monoclinic CsCu$_2$Sc$_3$Te$_6$ (space group C2/m), hole carriers by r²SCAN with spin–orbit coupling (remark: The undoped crystal's own electrons and holes change the coefficient by 10 μV/K or more up to 10¹⁹ per cm³ at 300 K, up to 10¹⁹ at 600 K and up to 10²⁰ at 900 K, and the second set's often at heavier doping and lower temperature too. Those values hang on the gap, and on giving electrons and holes the same relaxation time. r2SCAN usually makes a gap too narrow. HSE06 gives these bands a gap of 0.47 eV) => Seebeck coefficient at 900 K and a carrier concentration of 1e+18 cm⁻³ 14 μV K⁻¹, Seebeck coefficient at 900 K and a carrier concentration of 1e+19 cm⁻³ 29 μV K⁻¹, Seebeck coefficient at 900 K and a carrier concentration of 1e+20 cm⁻³ 101 μV K⁻¹
hexagonal F$_3$Ga$_2$O$_9$P$_3$ (space group P6$_3$/m), hole carriers by r²SCAN with spin–orbit coupling (remark: The holes are so heavy that they may hop rather than move in bands, which the calculation assumes) => Seebeck coefficient at 900 K and a carrier concentration of 1e+18 cm⁻³ 908 μV K⁻¹, Seebeck coefficient at 900 K and a carrier concentration of 1e+19 cm⁻³ 710 μV K⁻¹, Seebeck coefficient at 900 K and a carrier concentration of 1e+20 cm⁻³ 512 μV K⁻¹, Seebeck coefficient at 900 K and a carrier concentration of 1e+21 cm⁻³ 314 μV K⁻¹
rhombohedral La$_4$O$_{12}$Ti$_3$ (space group R-3), hole carriers by HSE06 with spin–orbit coupling => Seebeck coefficient at 900 K and a carrier concentration of 1e+18 cm⁻³ 820 μV K⁻¹, Seebeck coefficient at 900 K and a carrier concentration of 1e+19 cm⁻³ 622 μV K⁻¹, Seebeck coefficient at 900 K and a carrier concentration of 1e+20 cm⁻³ 424 μV K⁻¹, Seebeck coefficient at 900 K and a carrier concentration of 1e+21 cm⁻³ 227 μV K⁻¹
Ca2ZnAsN (space group P21/m), electrons by r²SCAN with spin–orbit coupling (remark: The undoped crystal's own electrons and holes change the coefficient by 10 μV/K or more up to 10¹⁸ per cm³ at 900 K, and the second set's often at heavier doping and lower temperature too. Those values hang on the gap, and on giving electrons and holes the same relaxation time. r2SCAN usually makes a gap too narrow. HSE06 gives these bands a gap of 1.45 eV) => Seebeck coefficient at 900 K and a carrier concentration of 1e+18 cm⁻³ -408 μV K⁻¹, Seebeck coefficient at 900 K and a carrier concentration of 1e+19 cm⁻³ -550 μV K⁻¹, Seebeck coefficient at 900 K and a carrier concentration of 1e+20 cm⁻³ -358 μV K⁻¹, Seebeck coefficient at 900 K and a carrier concentration of 1e+21 cm⁻³ -167 μV K⁻¹
Ca4AsNSe (space group I4mm), holes by r²SCAN with spin–orbit coupling => Seebeck coefficient at 900 K and a carrier concentration of 1e+18 cm⁻³ 648 μV K⁻¹, Seebeck coefficient at 900 K and a carrier concentration of 1e+19 cm⁻³ 452 μV K⁻¹, Seebeck coefficient at 900 K and a carrier concentration of 1e+20 cm⁻³ 262 μV K⁻¹, Seebeck coefficient at 900 K and a carrier concentration of 1e+21 cm⁻³ 111 μV K⁻¹
rhombohedral aluminum sulfide (space group R-3c), n-type conduction by HSE06 with spin–orbit coupling => Seebeck coefficient at 900 K and a carrier concentration of 1e+18 cm⁻³ -605 μV K⁻¹, Seebeck coefficient at 900 K and a carrier concentration of 1e+19 cm⁻³ -408 μV K⁻¹, Seebeck coefficient at 900 K and a carrier concentration of 1e+20 cm⁻³ -219 μV K⁻¹, Seebeck coefficient at 900 K and a carrier concentration of 1e+21 cm⁻³ -104 μV K⁻¹
monoclinic InO$_6$SbSr$_2$ (space group P2$_1$/c), hole carriers by HSE06 with spin–orbit coupling => Seebeck coefficient at 900 K and a carrier concentration of 1e+18 cm⁻³ 820 μV K⁻¹, Seebeck coefficient at 900 K and a carrier concentration of 1e+19 cm⁻³ 622 μV K⁻¹, Seebeck coefficient at 900 K and a carrier concentration of 1e+20 cm⁻³ 424 μV K⁻¹, Seebeck coefficient at 900 K and a carrier concentration of 1e+21 cm⁻³ 229 μV K⁻¹
K2SO4 (space group Pnma), holes by HSE06 with spin–orbit coupling (remark: The holes are so heavy that they may hop rather than move in bands, which the calculation assumes) => Seebeck coefficient at 900 K and a carrier concentration of 1e+18 cm⁻³ 882 μV K⁻¹, Seebeck coefficient at 900 K and a carrier concentration of 1e+19 cm⁻³ 684 μV K⁻¹, Seebeck coefficient at 900 K and a carrier concentration of 1e+20 cm⁻³ 486 μV K⁻¹, Seebeck coefficient at 900 K and a carrier concentration of 1e+21 cm⁻³ 288 μV K⁻¹
hexagonal GeYZn (space group P6$_3$/mmc), n-type conduction by HSE06 with spin–orbit coupling => Seebeck coefficient at 900 K and a carrier concentration of 1e+18 cm⁻³ -18 μV K⁻¹, Seebeck coefficient at 900 K and a carrier concentration of 1e+19 cm⁻³ -18 μV K⁻¹, Seebeck coefficient at 900 K and a carrier concentration of 1e+20 cm⁻³ -18 μV K⁻¹, Seebeck coefficient at 900 K and a carrier concentration of 1e+21 cm⁻³ -15 μV K⁻¹
Mg5SeS4 (space group I4/mmm), holes by r²SCAN with spin–orbit coupling => Seebeck coefficient at 900 K and a carrier concentration of 1e+18 cm⁻³ 771 μV K⁻¹, Seebeck coefficient at 900 K and a carrier concentration of 1e+19 cm⁻³ 573 μV K⁻¹, Seebeck coefficient at 900 K and a carrier concentration of 1e+20 cm⁻³ 377 μV K⁻¹, Seebeck coefficient at 900 K and a carrier concentration of 1e+21 cm⁻³ 196 μV K⁻¹
trigonal Al$_2$O$_7$Rb$_2$Sb$_2$ (space group P-3m1), hole carriers by HSE06 with spin–orbit coupling => Seebeck coefficient at 900 K and a carrier concentration of 1e+18 cm⁻³ 820 μV K⁻¹, Seebeck coefficient at 900 K and a carrier concentration of 1e+19 cm⁻³ 622 μV K⁻¹, Seebeck coefficient at 900 K and a carrier concentration of 1e+20 cm⁻³ 424 μV K⁻¹, Seebeck coefficient at 900 K and a carrier concentration of 1e+21 cm⁻³ 226 μV K⁻¹
monoclinic Mg$_2$N$_3$Ta (space group C2/c), hole carriers by r²SCAN with spin–orbit coupling => Seebeck coefficient at 900 K and a carrier concentration of 1e+18 cm⁻³ 612 μV K⁻¹, Seebeck coefficient at 900 K and a carrier concentration of 1e+19 cm⁻³ 415 μV K⁻¹, Seebeck coefficient at 900 K and a carrier concentration of 1e+20 cm⁻³ 228 μV K⁻¹, Seebeck coefficient at 900 K and a carrier concentration of 1e+21 cm⁻³ 115 μV K⁻¹
rhombohedral As$_2$Ru$_3$Ti$_2$ (space group R3m), n-type conduction by r²SCAN with spin–orbit coupling (remark: The undoped crystal's own electrons and holes change the coefficient by 10 μV/K or more up to 10¹⁹ per cm³ at 600 K and up to 10²⁰ at 900 K, and the second set's often at heavier doping and lower temperature too. Those values, of which some even have their sign reversed, hang on the gap, and on giving electrons and holes the same relaxation time. r2SCAN usually makes a gap too narrow. HSE06 gives these bands a gap of 0.86 eV) => Seebeck coefficient at 900 K and a carrier concentration of 1e+18 cm⁻³ 130 μV K⁻¹, Seebeck coefficient at 900 K and a carrier concentration of 1e+19 cm⁻³ -55 μV K⁻¹, Seebeck coefficient at 900 K and a carrier concentration of 1e+20 cm⁻³ -371 μV K⁻¹, Seebeck coefficient at 900 K and a carrier concentration of 1e+21 cm⁻³ -206 μV K⁻¹
rhombohedral calcium zirconium borate (space group R-3), n-type conduction by HSE06 with spin–orbit coupling => Seebeck coefficient at 900 K and a carrier concentration of 1e+18 cm⁻³ -796 μV K⁻¹, Seebeck coefficient at 900 K and a carrier concentration of 1e+19 cm⁻³ -598 μV K⁻¹, Seebeck coefficient at 900 K and a carrier concentration of 1e+20 cm⁻³ -400 μV K⁻¹, Seebeck coefficient at 900 K and a carrier concentration of 1e+21 cm⁻³ -203 μV K⁻¹
monoclinic palladium pyrophosphate (space group C2/c), hole carriers by r²SCAN with spin–orbit coupling (remark: The undoped crystal's own electrons and holes change the coefficient by 10 μV/K or more up to 10¹⁹ per cm³ at 900 K, and the second set's often at heavier doping and lower temperature too. Those values, of which some even have their sign reversed, hang on the gap, and on giving electrons and holes the same relaxation time. r2SCAN usually makes a gap too narrow. HSE06 gives these bands a gap of 2.85 eV; The holes are so heavy that they may hop rather than move in bands, which the calculation assumes) => Seebeck coefficient at 900 K and a carrier concentration of 1e+18 cm⁻³ -527 μV K⁻¹, Seebeck coefficient at 900 K and a carrier concentration of 1e+19 cm⁻³ 380 μV K⁻¹, Seebeck coefficient at 900 K and a carrier concentration of 1e+20 cm⁻³ 445 μV K⁻¹, Seebeck coefficient at 900 K and a carrier concentration of 1e+21 cm⁻³ 248 μV K⁻¹